compound	symmetry	case	measured	method	remark	result
ScMgAg2Au3 intermetallic	C2	-	-	HSE06	-	volume 18.6 Å³/atom
Mg2Co2AgZn5	P4/mbm	neutral Zn vacancy, site 2c at 0 0.5 0.5, Zn-rich	-	r²SCAN	ends as Co on Zn's site beside a vacancy of Co	unrelaxed formation energy 1.44 eV; change of net moment 1.3 μB
TlGeVI6	P312	-	-	r2SCAN+U+rVV10	-	mean electron effective mass 4.30 m_e
SrZn7O8	P3m1	(10-10) surface	-	r²SCAN	-	surface energy 0.73 J/m2
K2P2S6	Immm	-	-	r2SCAN and r2SCAN+rVV10	-	highest polar longitudinal frequency 698 cm-1
tantalum niobium nitride TaNb2N5	Cmc21	-	-	PBEsol	doubtful	static dielectric constant 56.1
calcium indium titanium oxide CaIn2TiO6	Ibca	-	-	r²SCAN	-	formation energy -2.52 eV/atom
Sc2Fe3Al intermetallic	P63/mmc	-	-	r²SCAN	-	bulk modulus 103 GPa
iron titanium oxide Fe13Ti7O30	P1	-	-	r2SCAN+U	-	hole mass (at 4° from b) 19 m_e
Ti2Nb2WRu3 intermetallic	P4mm	P4mm-type order, 17% pairs of dissimilar atoms	-	optB86b-vdW	-	calculated band gap 0.00 eV
Co/InP(100) interface	-	-	Co on InP: Schottky barrier for electrons = 0.46 eV ((100) face, 300 K, n-type, chemically etched surface, I-V), Schottky barrier for holes = 0.78 eV ((100) face, 300 K, p-type, chemically etched surface, photoresponse)	r2SCAN with HSE06 band edges	this method failed a lab check: a barrier's change between two contacts on one III–V crystal; this method failed a lab check: a barrier's change between two nitrides or other such compounds on Si or Ge	electron barrier 0.42 eV; hole barrier 0.92 eV
C32H32N2O2	P-1	-	-	r²SCAN	-	r2SCAN gap without the coupling 1.48 eV
Nb3Sb2Te5	I-43m	Bi atom occupying a Te lattice site (BiTe) (4-fold site), on 1 of 20 sublattice sites	-	HSE06	-	calculated widest gap near the Fermi level 1.037 eV; calculated gap between filled and empty levels 0.000 eV
chromium aluminum boride Cr4AlB5	Cmcm	-	-	r²SCAN	-	bulk modulus 233 GPa
LaCuO3	R-3c	neutral Cu vacancy	-	r²SCAN	-	change of the net moment by a vacancy 0.47 μB
titanium indium nitride Ti2InN	R3m	-	-	r²SCAN	metallic, and in good metals electrons carry most of the heat	electronic thermal conductivity by Wiedemann Franz at 300 K 21 W/(m K); bulk over shear modulus 1.54; longitudinal sound speed 6.57 km/s; transverse sound speed 3.88 km/s; mean sound speed 4.30 km/s; Debye temperature 527 K; minimum lattice thermal conductivity 1.4 W/(m K)
perfluoropentacene (C22F14)	C2/m	P = 8 GPa	-	PET-OMAD-S+D3(BJ) (machine-learned potential)	without LO-TO splitting	highest zone-center phonon frequency 2293 cm-1
titanium bismuth nitride Ti2BiN	P63/mmc	-	-	r²SCAN	-	interband ε2 (3 eV) 12; interband ε2 (5 eV) 11
Ti2MoS5Se	P3m1	-	-	rVV10	without LO-TO splitting	highest zone-center phonon frequency 379 cm-1
FeCu3 intermetallic	P-6m2	-	-	r²SCAN	-	nearest neighbours (Cu–Cu) 2.53 Å; nearest neighbours (Fe–Fe) 2.53 Å
NaBrO2·3H2O	P-1	p-type conduction	-	r2SCAN+SOC	The holes are so heavy that they may hop rather than move in bands, which the calculation assumes	highest power factor over relaxation time (300 K) 5.5 ×10¹⁰ W/(m K² s); highest power factor over relaxation time (600 K) 5.6 ×10¹⁰ W/(m K² s); highest power factor over relaxation time (900 K) 5.5 ×10¹⁰ W/(m K² s)
sodium nitrite (NaNO2)	Imm2	P = 5 GPa	-	PBEsol+D3	-	lowest optical phonon at the zone centre (negative if imaginary) 170.8 cm⁻¹
MgCdGe2P4	I-4	neutral Ge vacancy, site 2b at 0 0 0.5, Ge-rich	-	r²SCAN	ends as P on Ge's site beside a vacancy of P	change of net moment 0.0 μB
gallium zirconium chloride Ga3ZrCl7	Cm	-	-	r2SCAN+SOC	-	r2SCAN gap with the coupling 2.53 eV
barium lanthanum titanium oxide BaLa2TiO5	Immm	-	-	r2SCAN+U	-	largest spin moment within a sphere 0.60 μB
Ca2MgGa3 intermetallic	R-3m	-	-	HSE06	-	calculated band gap 0.00 eV
La2Rh3PdGa4 intermetallic	P-4m2	-	-	r²SCAN	-	shear modulus 27.4 GPa; Young's modulus 76.4 GPa; Poisson ratio 0.40; density 8.52 g/cm³; hydrostatic bulk modulus 122 GPa; universal anisotropy index 0.22
barium chromium nitride Ba5CrN5	C2/m	-	-	r2SCAN+rVV10	-	formation energy -0.99 eV/atom
K3AlGa2Sb3H3	Cm	-	-	r²SCAN	doubtful	hole mass (harmonic mean over directions) 0.201 m_e
Ag2CdSiSe3S	Cm	vacant Se site (VSe), Wyckoff site 2a, x = 0.67, y = 0, z = 0.24	-	DD-RSH-CAM	-	transition level above valence band (+2/0) 0.68 eV; transition level below conduction band (+2/0) 1.24 eV; transition level above valence band (0/-1) 1.52 eV; transition level below conduction band (0/-1) 0.39 eV; transition level above valence band (-1/-2) 1.81 eV; transition level below conduction band (-1/-2) 0.10 eV
Na2CrH2F8	C2/m	-	-	r2SCAN+U	-	gap slope with pressure -5.1 meV/GPa; calculated gap slope with log volume 0.19 eV; calculated least direct gap slope with log volume 0.19 eV; log moment slope with log volume 0.05; hydrostatic bulk modulus 36.2 GPa
KTh2Ga2Sn2N2	R-3m	-	-	r2SCAN+rVV10	-	density 6.56 g/cm³; cohesive energy 4.87 eV/atom; states at Fermi level 0.266 per eV per atom